Calculated properties

Formula & Symmetry & Case & Method & Result \\
\hline
tetragonal Y5Se4 & I4/m, No. 87 & wavelength: 633, thickness: 10 & GGA-PBEsol & CIELAB chroma 8; integrated solar absorptance A_sol of an optically flat surface 43 %; visible light transmittance of a film 10 nm thick 46 %; spectral width of the hyperbolic region 0.00 eV; polarization-dependent reflectance difference (633 nm) 2 points; volume-normalized absorption cross-section of a small spherical particle in water, averaged over λ = 400–700 nm 37.3 μm² per μm³ \\
rhombohedral Cu5Li9Si5 & R3m, No. 160 & - & r2SCAN meta-GGA & CIELAB chroma 6; L* 63; color coordinate a* 6; b* (yellowness/blueness) 1; plasma energy (minimum over polarisation directions) 4.80 eV; integrated solar absorptance A_sol of an optically flat surface 39 % \\
trigonal Tl8Ca2N & P-3m1, No. 164 & wavelength: 633, thickness: 10 & r²SCAN+rVV10 & CIELAB chroma 4; integrated solar absorptance A_sol of an optically flat surface 25 %; visible light transmittance of a film 10 nm thick 20 %; spectral width of the hyperbolic region 0.03 eV; polarization-dependent reflectance difference (633 nm) 0 points \\
cubic MoHfSi & F-43m, No. 216 & wavelength: 633, thickness: 10 & GGA-PBE & CIELAB chroma 8; integrated solar absorptance A_sol of an optically flat surface 37 %; VLT of a 10 nm film 19 %; spectral width of the hyperbolic region 0.00 eV \\
Pd3Al & Cmcm & wavelength: 532, thickness: 10 & GGA-PBEsol & CIELAB chroma 4; integrated solar absorptance A_sol of an optically flat surface 36 %; visible light transmittance of a film 10 nm thick 28 %; spectral width of the hyperbolic region 0.00 eV; polarization-dependent reflectance difference (532 nm) 3 points \\
tetragonal Y2Sb2TeI & P4/nmm, No. 129 & wavelength: 633, thickness: 10 & GGA-PBE & CIELAB chroma 3; integrated solar absorptance A_sol of an optically flat surface 55 %; visible light transmittance of a film 10 nm thick 38 %; spectral width of the hyperbolic region 0.47 eV; polarization-dependent reflectance difference (633 nm) 2 points \\
monoclinic Y3C & C2/m, No. 12 & wavelength: 633, thickness: 10 & r²SCAN+rVV10 & CIELAB chroma 3; integrated solar absorptance A_sol of an optically flat surface 55 %; visible light transmittance of a film 10 nm thick 43 %; spectral width of the hyperbolic region 0.00 eV; polarization-dependent reflectance difference (633 nm) 2 points; volume-normalized absorption cross-section of a small spherical particle in water, averaged over λ = 400–700 nm 22.3 μm² per μm³ \\
hexagonal CrCaC2 & P63/mmc, No. 194 & wavelength: 633, thickness: 10 & GGA-PBE & CIELAB chroma 10; integrated solar absorptance A_sol of an optically flat surface 54 %; visible light transmittance of a film 10 nm thick 42 %; spectral width of the hyperbolic region 0.16 eV; polarization-dependent reflectance difference (633 nm) 14 points \\
tetragonal InPd5As & P4/mmm, No. 123 & wavelength: 633, thickness: 10 & r2SCAN meta-GGA & CIELAB chroma 6; integrated solar absorptance A_sol of an optically flat surface 36 %; visible light transmittance of a film 10 nm thick 20 %; spectral width of the hyperbolic region 0.00 eV; polarization-dependent reflectance difference (633 nm) 4 points \\
hexagonal Pd2Si & - & wavelength: 633, thickness: 10 & r2SCAN meta-GGA & CIELAB chroma 5; integrated solar absorptance A_sol of an optically flat surface 46 %; visible light transmittance of a film 10 nm thick 21 %; spectral width of the hyperbolic region 0.00 eV; polarization-dependent reflectance difference (633 nm) 7 points \\
tetragonal Cu2NaSe2 & P42/m, No. 84 & wavelength: 633, thickness: 10 & r2SCAN meta-GGA & CIELAB chroma 3; integrated solar absorptance A_sol of an optically flat surface 69 %; visible light transmittance of a film 10 nm thick 72 %; spectral width of the hyperbolic region 0.68 eV; polarization-dependent reflectance difference (633 nm) 3 points \\
hexagonal CdPdLu & P-62m, No. 189 & wavelength: 633, thickness: 10 & GGA-PBE & CIELAB chroma 10; integrated solar absorptance A_sol of an optically flat surface 35 %; visible light transmittance of a film 10 nm thick 37 %; spectral width of the hyperbolic region 0.00 eV; polarization-dependent reflectance difference (633 nm) 1 points \\
tetragonal Al3BaGe & I4mm, No. 107 & wavelength: 200, thickness: 10 & r2SCAN meta-GGA & CIELAB chroma 1; integrated solar absorptance A_sol of an optically flat surface 42 %; visible light transmittance of a film 10 nm thick 17 %; spectral width of the hyperbolic region 0.00 eV; polarization-dependent reflectance difference (200 nm) 1 points \\
cubic SrSb3 & Fm-3m, No. 225 & wavelength: 532, thickness: 10 & GGA-PBEsol & CIELAB chroma 7; integrated solar absorptance A_sol of an optically flat surface 28 %; visible light transmittance of a film 10 nm thick 10 %; spectral width of the hyperbolic region 0.00 eV; polarization-dependent reflectance difference (532 nm) 0 points \\
Sc3NiC4 & Immm & wavelength: 550, thickness: 10 & r2SCAN meta-GGA & CIELAB chroma 7; integrated solar absorptance A_sol of an optically flat surface 52 %; VLT of a 10 nm film 45 %; spectral width of the hyperbolic region 0.23 eV \\
orthorhombic ReHf3 & Immm, No. 71 & wavelength: 800, thickness: 10 & GGA-PBEsol & CIELAB chroma 2; integrated solar absorptance A_sol of an optically flat surface 44 %; VLT of a 10 nm film 22 %; spectral width of the hyperbolic region 0.00 eV \\